Computed values

r2SCAN+rVV10 gives Cu3Au(111) on B-ended Ta2B(001) (CuAl2 structure) a W<sub>sep</sub> of 3.47 J m-2, a work of adhesion (capped at twice the metal surface energy) of 3.26 J m-2, a wetting angle of 0 degrees and an interface spacing of 1.54 angstrom.
vdW-DF-C09 gives HP1-S<sub>2</sub>Si (P2<sub>1</sub>/c) a hole effective mass (harmonic mean over directions) of 1.337 m_0.
r2SCAN+rVV10 gives As<sub>2</sub>Au<sub>4</sub>Ba (C2/m) a computed energy band gap of 0.00 eV.
r2SCAN+rVV10 predicts that AuBr<sub>5</sub>Tl<sub>2</sub> (C2/m) has a Tl 6s PDOS per atom integrated over occupied states of 1.9, a centroid of the occupied Tl 6s PDOS (E<sub>VBM</sub> = 0) of -3.47 eV, a Tl 6p PDOS per atom integrated over occupied states of 0.9, an Au 5d PDOS per atom integrated over occupied states of 9.2, a centroid of the occupied Au 5d PDOS (E<sub>VBM</sub> = 0) of -3.91 eV and a Br 4p PDOS per atom integrated over occupied states of 5.3.
SCAN0 predicts that Al<sub>2</sub>PSb (P3m1) (ε<sub>biax</sub> = +3% in the (0001) plane, all other strains zero) has a computed minimum direct band gap of 1.609 eV, a strain energy of 22.96 meV/atom and a mean in-plane normal stress in the tension-positive convention of 4.757 GPa.
r²SCAN gives Ba<sub>3</sub>MnNb<sub>2</sub>O<sub>9</sub> (P-3m1) a shear modulus of 76 GPa and a Young's modulus E of 194 GPa.
r²SCAN predicts that AlCuMg<sub>2</sub>Se<sub>4</sub> (Pmn2<sub>1</sub>) has a ρ<sub>calc</sub> of 3.95 g/cm^3, an E<sub>hull</sub> (compound itself excluded from the hull) of 17 meV/atom and a crystal binding energy relative to isolated atoms of 3.72 eV/atom.
HSE06 with spin–orbit coupling gives holes in cubic LaAlO3 (Pm-3m) a Seebeck coefficient (1e+18 cm⁻³ doping, 900 K) of 865 μV/K, a Seebeck coefficient (1e+19 cm⁻³ doping, 900 K) of 667 μV/K, a Seebeck coefficient (1e+20 cm⁻³ doping, 900 K) of 469 μV/K and a Seebeck coefficient (1e+21 cm⁻³ doping, 900 K) of 275 μV/K.
r²SCAN predicts that In<sub>2</sub>La<sub>3</sub>Zn<sub>3</sub> (Cmcm) has a 5d-projected local density of states at the Fermi level per eV per lanthanum atom of 0.94, a 4f-projected local density of states at the Fermi level per eV per lanthanum atom of 0.11, a 3d-projected local density of states at the Fermi level per eV per zinc atom of 0.010, a 5s-projected local density of states at the Fermi level per eV per indium atom of 0.017 and a 5p-projected local density of states at the Fermi level per eV per indium atom of 0.45.
HSE06 with spin–orbit coupling gives electron transport in Mg<sub>3</sub>O<sub>4</sub>Zn (Pm-3m) a Seebeck coefficient (1e+18 cm⁻³ doping, 900 K) of -483 μV/K, a Seebeck coefficient (1e+19 cm⁻³ doping, 900 K) of -288 μV/K and a Seebeck coefficient (1e+20 cm⁻³ doping, 900 K) of -117 μV/K.
r2SCAN+U gives CuGdKO<sub>3</sub> (C2/m) a largest magnetic moment from the spin density integrated over an atomic sphere of 6.86 Bohr magnetons.
LDA predicts that beta-N<sub>4</sub>Si<sub>3</sub> (P6<sub>3</sub>/m) (+3.38% [0001]/[1-100] shear strain) has a strain energy of 3.576 meV/atom and a shear stress τ of 3.285 GPa.
r2SCAN+rVV10 gives SbSe<sub>2</sub> (C2/m) a B<sub>0</sub> of 26 GPa.
GFN1-xTB (tight binding) gives a neutral C-on-Ge antisite (site 3 of 3) in Si7C2Ge5 (C2) (56-atom cell) a computed maximum gap around the Fermi energy of 0.571 eV and a computed energy separation between the highest filled and lowest empty states of 0.571 eV.
PBEsol predicts that Ni<sub>7</sub>Rh<sub>3</sub> (C2/m) (biaxially strained by -2% in the (100) plane) has a near-Fermi-level density of states (DOS, window half-width ≈ 0.2 eV) of 1.709 states/eV per atom, a degree of spin polarisation around E<sub>F</sub> of -31.20 %, a largest atomic spin magnetic moment of 0.583 Bohr magnetons and a mean in-plane normal stress in the tension-positive convention of -9.149 GPa.
r2SCAN, against HSE06's band edges predicts that an interstitial copper atom in α-Bi<sub>2</sub>Mo<sub>3</sub>O<sub>12</sub> has a donor CTL below the CB minimum of 0.09 eV and a deepest defect energy level (above the VBM or below the CBM, whichever is closer) of 1.83 eV.
HSE06 with spin–orbit coupling predicts that electron transport in Bi<sub>2</sub>GeS<sub>4</sub> (R-3m) has a maximum S²σ/τ at 300 K of 2.7 ×10¹⁰ W/(m K² s), a maximum S²σ/τ at 600 K of 6.3 ×10¹⁰ W/(m K² s) and a maximum S²σ/τ at 900 K of 14 ×10¹⁰ W/(m K² s).
r²SCAN gives Bi<sub>4</sub>O<sub>12</sub>Ti<sub>3</sub> (Pc) (remark: signs depend on the cell's orientation) a piezoelectric coefficient e11 of -0.89 C/m², a piezoelectric coefficient e12 of 1.19 C/m², a piezoelectric coefficient e13 of 1.09 C/m², a piezoelectric coefficient e15 of -0.16 C/m², a piezoelectric coefficient e24 of -4.95 C/m² and a piezoelectric coefficient e26 of 0.54 C/m².
a model fitted to full electron-phonon transport (PBEsol, on bands fitted to HSE06's) gives B1 Cs1 P2 Rb2 (C2/c, #15) a highest direction-averaged electron power factor (PF), modelled by a fit to full matrix elements of 2.6 μW/(cm K²).
HSE06 gives AuSbSe (Pmn2<sub>1</sub>) a computed energy band gap of 0.00 eV.
r2SCAN with HSE06 band edges predicts that V on Ir's site in Ir2S3 (Pbcn) (in the growth that favours it most) has a ΔE<sub>f</sub>(q = +1) with the Fermi energy at the VBM of 0.59 eV, a ΔE<sub>f</sub>(q = 0) with the Fermi energy at the VBM of 0.63 eV and a ΔE<sub>f</sub>(q = -1) with the Fermi energy at the VBM of 1.51 eV.
r²SCAN predicts that a (112)-oriented surface of Ga<sub>3</sub>Nb<sub>5</sub> (I4/mcm) has a WF of 3.78 eV.
r2SCAN+U and HSE06 gives CoCu<sub>2</sub>F<sub>6</sub> (C2/m) a ν of the strongest IR band of 454 1/cm, a highest infrared intensity among the vibrational modes of 561 km/mol, a total IR intensity of 1981 km/mol and a maximum polar-mode LO frequency ω<sub>LO</sub> of 691 1/cm.
r2SCAN+rVV10 gives Br<sub>6</sub>PdRb<sub>2</sub>Sn (Fm-3m) a mean Bader atomic volume of rubidium of 30.9 Å^3, a mean Bader atomic volume of palladium of 16.9 Å^3, a mean Bader atomic volume of tin of 19.3 Å^3 and a mean Bader atomic volume of bromine of 36.8 Å^3.
r²SCAN gives AlCoSb (F-43m) a ρ<sub>calc</sub> of 6.933 g/cm^3, a nearest-neighbor distance averaged over all atoms of 2.528 angstrom, an a-axis lattice constant of 5.838 angstrom and a ⟨d<sub>NN</sub>⟩ (Co site, 8-fold coordination) of 2.528 angstrom.
r2SCAN+U predicts that CrO<sub>7</sub>P<sub>2</sub>Zn (P-1) has a one-dimensional rms displacement of Zn atoms at 0 K of 0.044 angstrom, a one-dimensional rms displacement of Cr atoms at 0 K of 0.045 angstrom, a one-dimensional rms displacement of P atoms at 0 K of 0.039 angstrom and a one-dimensional rms displacement of O atoms at 0 K of 0.058 angstrom.
r2SCAN+rVV10 gives Al<sub>2</sub>Ba<sub>3</sub>Sb<sub>4</sub> (Pnma) an elastic modulus c<sub>11</sub> of 50.2 GPa, an elastic modulus c<sub>12</sub> of 20.6 GPa, an elastic modulus c<sub>13</sub> of 23.7 GPa, an elastic modulus c<sub>22</sub> of 50.4 GPa, an elastic modulus c<sub>23</sub> of 22.0 GPa and an elastic modulus c<sub>33</sub> of 65.0 GPa.
r2SCAN+U predicts that As<sub>2</sub>FeO<sub>8</sub>Sr (C2/m) has a V<sub>zz</sub> at the As nucleus of -6.57 ×10²¹ V/m², an EFG asymmetry parameter η at the As site of 0.93, a size of the As NMR quadrupolar coupling C<sub>Q</sub> of 49.4 MHz and a highest As NQR frequency of 28.0 MHz.
r2SCAN with HSE06 band edges predicts that a copper vacancy in AgCuS (Pnma) (in the growth environment that most promotes this defect) has a ΔE<sub>f</sub>(q = 0) with the Fermi energy at the VBM of 0.62 eV and a ΔE<sub>f</sub>(q = -1) with the Fermi energy at the VBM of 0.65 eV.
r²SCAN gives thortveitite-type As<sub>2</sub>Cd<sub>2</sub>O<sub>7</sub> a V<sub>zz</sub> at the Cd nucleus of 5.65 ×10²¹ V/m², an EFG asymmetry parameter η at the Cd site of 0.58, a V<sub>zz</sub> at the As nucleus of 15.7 ×10²¹ V/m², an EFG asymmetry parameter η at the As site of 0.08, a size of the As NMR quadrupolar coupling C<sub>Q</sub> of 118 MHz and a highest As NQR frequency of 59.2 MHz.
PET-OMAD-S (machine-learned potential) predicts that B2 HgLi has a v<sub>L</sub> (polycrystal) of 2.450 km/s, a polycrystalline transverse sound velocity of 1.293 km/s and a Debye temperature (elastic) of 166.7 K.
r²SCAN predicts that NiO<sub>2</sub>Te (R-3m) has an a-axis lattice constant of 3.146 angstrom and a c lattice constant of 18.49 angstrom.